Calculated properties

vdW-DF-cx gives RbCuZrSe3 (space group Cmcm) a formation energy per atom of -1.15 eV atom⁻¹.
DFT (r2SCAN) gives TiRh3 (space group Pm-3m) a formation energy per atom of -0.67 eV atom⁻¹.